Calculations on YC (R-3m) with OFR2 yield a cell volume (hexagonal axes) of 196.9 Å³, a number of atoms in the cell of 12 and a volume per atom of 16.41 Å³. Calculations on BaGa<sub>2</sub>Se<sub>2</sub>Te<sub>2</sub> (Cccm, no. 66) with PET-OMAD-S (machine-learned potential) yield a cell volume (28 atoms) of 881.0 Å³. With DFT-PBE, we obtain for Al<sub>4</sub>MoW<sub>3</sub> (P4mm, no. 99) a unit cell volume of 124.5 Å³ and a number of formula units Z of 1. With r2SCAN+rVV10, we obtain for LaAs (Pm-3m) a volume of the conventional unit cell of 51.72 Å³ and a number of formula units Z of 1. With DFT-r2SCAN, we obtain for delta2-molybdenum mononitride a unit cell volume (Z = 2) of 40.36 Å³. With DFT-r2SCAN, we obtain for Li<sub>2</sub>LuO<sub>4</sub>Y (P4/mmm, no. 123) a cell volume of 85.12 Å³ and a number of formula units Z of 1. With DFT-PBEsol, we obtain for PS<sub>2</sub>Sc<sub>4</sub>Si (I4/mmm, no. 139) a unit cell volume (Z = 2) of 287.5 Å³. With r2SCAN+D4, we obtain for langasite-type CTGS a volume of the conventional unit cell (23 atoms) of 280.6 Å³ and a volume per atom of 12.20 Å³. With DFT-r2SCAN, we obtain for CuNb<sub>2</sub>Ni<sub>5</sub> (Pm, no. 6) a unit cell volume (8 atoms) of 97.68 Å³. Calculations on γ-N<sub>3</sub>Nb<sub>4</sub> with SevenNet-0 (machine-learned potential) yield a unit-cell volume of 170.9 Å³ and a number of atoms in the cell of 14. With r2SCAN+D4, we obtain for rock-salt yttrium nitride a cell volume of 116.5 Å³, a number of formula units Z of 4 and a volume per atom of 14.56 Å³. With AM05, we obtain for Pd2ZnAl (Fm-3m) a cell volume V (Z = 4) of 220.9 Å³ and a volume per atom of 13.81 Å³. With r2SCAN+rVV10, we obtain for NaCa2IO6 (P21/c) a unit cell volume (Z = 2) of 250.0 Å³ and a volume per atom of 12.50 Å³. With DFT-PBEsol, we obtain for CsRbIn2I4 (C2) a unit cell volume of 743.6 Å³ and a number of atoms in the cell of 16. With HSE12, we obtain for Cr<sub>2</sub>N<sub>6</sub>Ti<sub>3</sub>V (C2/m, no. 12) a cell volume V of 220.7 Å³, a number of atoms in the cell of 24 and a volume per atom of 9.196 Å³. With DFT-PBEsol, we obtain for Co2PtNiSi4 (Pm) a conventional cell volume (Z = 1) of 99.72 Å³. Calculations on Pb2ZrTiO6 (Amm2) with MACE-MPA-0 (machine-learned potential) yield a unit cell volume (20 atoms) of 287.9 Å³ and a volume per atom of 14.39 Å³. With PBEsol+D3(BJ), we obtain for BaLaS2F (P4/nmm) a unit-cell volume (10 atoms) of 245.0 Å³ and a volume per atom of 24.50 Å³. Calculations on TiNi3 (R-3m) with DFT-r2SCAN yield a unit cell volume (hexagonal axes, 60 atoms) of 683.4 Å³. With HSEsol, we obtain for LiAlPoTe (I212121) a volume of the conventional unit cell of 489.3 Å³ and a number of formula units Z of 4. With DFT-PBEsol, we obtain for CrHf<sub>2</sub>In (P4/mmm, no. 123) a conventional cell volume of 74.11 Å³ and a number of formula units Z of 1. Calculations on Y2Cr2Ge2C (C2/m) with DFT-r2SCAN yield a conventional cell volume (Z = 2) of 243.0 Å³. Calculations on AgF<sub>6</sub>Tl<sub>2</sub>Zn (I4/mmm, no. 139) with DFT-r2SCAN yield a unit-cell volume (Z = 2) of 309.2 Å³. Calculations on AuLa<sub>3</sub>Rh (Cmcm, no. 63) with DFT-PBEsol yield a volume of the conventional unit cell of 572.7 Å³, a number of formula units Z of 4 and a volume per atom of 28.63 Å³.